Computed values

When Sc<sub>5</sub>Pt<sub>4</sub>Sn (space group P4/mmm) (+2.4% [100] uniaxial strain, lateral dimensions fixed) is calculated with MACE-MPA-0 (machine-learned potential), the strain energy per atom is 4.172 meV per atom and the uniaxial stress σ (positive in tension) is 2.948 GPa.

When melt-quenched amorphous Ni<sub>36</sub>Fe<sub>33</sub>Si<sub>17</sub>B<sub>14</sub> is calculated with DFT-r2SCAN (remark: a learned potential made the glass), the harmonic phonon specific heat at 500 K is 0.514 J/g·K and the harmonic phonon specific heat at 600 K is 0.523 J/g·K.

When AlInP<sub>2</sub>(112) (P-4m2) [zincblende (110)] on LaScO<sub>3</sub>(100) (Pnma) is calculated with r2SCAN+rVV10, the work of separation (WoS) is 1.65 J/m^2, the shortest distance across the interface is 1.78 angstrom and the interface dipole is 1.53 eV.

When amorphous Si64P20B9Al7 oxide is calculated with r2SCAN+rVV10 (remark: a learned potential made the glass), the harmonic phonon specific heat at 100 K is 0.267 J/g·K, the harmonic phonon specific heat at 150 K is 0.417 J/g·K, the harmonic phonon specific heat at 200 K is 0.544 J/g·K, the harmonic phonon specific heat at 250 K is 0.652 J/g·K, the harmonic phonon specific heat at room temperature is 0.743 J/g·K and the harmonic phonon specific heat at 400 K is 0.884 J/g·K.

When diffusion of interstitial nickel in InP (zinc-blende, q=0) is calculated with CCSD(T) embedded in RPA+, the E<sub>mig</sub> for diffusion in three dimensions is 0.75 eV.

We ran DFT-HSE06 on the (100) surface of Ca2CoSi2O7 (space group P-421m) (ending in O over Ca, from the bulk band edges) and found that its surface EA is 2.23 eV.

We ran r2SCAN shifted to the HSE06 gap on BaVO<sub>3</sub>Cl (space group Pnma) and found that its direct absorption onset at α = 1 μm⁻¹ is 3.79 eV, its calculated offset of the absorption onset above the band gap is 0.16 eV, its direct absorption onset at α = 10 μm⁻¹ is 4.64 eV, its direct optical absorption coefficient α at λ = 589 nm is 0.00 per μm and its maximum theoretical PV efficiency for a 0.5-micrometer-thick absorber (direct absorption only) is 0.3 %.

We ran DFT-r2SCAN on Sr<sub>4</sub>Sb<sub>2</sub>Se (space group I4/mmm) and found that its average volume per atom is 39.2 Å³ per atom.

We ran DFT-r2SCAN on Zr<sub>3</sub>Zn<sub>4</sub> (space group I4/mmm) and found that its ε<sub>2</sub> at 3 eV excluding the intraband (Drude) term is 17 and its ε<sub>2</sub> at 5 eV excluding the intraband (Drude) term is 9.0.

We ran r2SCAN with HSE06 band edges on chlorine incorporated on the oxygen sublattice in Bi<sub>2</sub>(SeO<sub>3</sub>)<sub>3</sub> (space group P2<sub>1</sub>/c) (4e position (0.06, 0.05, 0.43), grown under conditions most conducive to this defect) and found that its formation energy with the Fermi level at midgap is 1.33 eV.

We ran DFT-PBEsol on SnF<sub>4</sub> (space group I4/mmm) and found that its a is 4.105 angstrom and its unit-cell parameter c is 8.174 angstrom. When it is measured, a = 4.048, c = 7.93 Å (SnF4 type).

When a neutral aluminum antisite on the yttrium site (4-fold site) in Y<sub>3</sub>Al<sub>2</sub> (space group P4/mbm) (30-atom cell, Al-rich growth conditions) is calculated with DFT-r2SCAN, the defect formation energy is -0.76 eV.

We ran r2SCAN+U+rVV10 on Rb<sub>3</sub>Cu<sub>2</sub>Cl<sub>7</sub> (space group Ccce) and found that its distance to the convex hull is 0.0 meV per atom and its D<sub>calc</sub> is 3.36 g cm⁻³.

We ran r2SCAN+rVV10 on C<sub>16</sub>H<sub>13</sub>N<sub>3</sub>S (space group P-1) and found that its sulfur electric field gradient (V<sub>zz</sub>) is -25.0 ×10²¹ V/m², its EFG asymmetry parameter η at the S site is 0.70, its magnitude of the S quadrupole coupling constant is 42.0 MHz and its highest ν<sub>NQR</sub>(S) is 22.7 MHz.

We ran DFT-r2SCAN on Y<sub>2</sub>AuZn (space group Pm) and found that its ε<sub>2</sub> at 3 eV excluding the intraband (Drude) term is 5.4 and its ε<sub>2</sub> at 5 eV excluding the intraband (Drude) term is 6.3.

We ran DFT-r2SCAN on NiAgIn<sub>4</sub> (space group P4/nbm) (periodic 1/1 multilayer) and found that its D<sub>calc</sub> is 8.514 g cm⁻³, its average nearest-neighbor distance is 2.790 angstrom, its a is 6.613 angstrom, its unit-cell parameter c is 5.581 angstrom, its average distance between Ag and its 10 nearest neighbours is 2.870 angstrom and its average distance between Ni and its 10 nearest neighbours is 2.790 angstrom.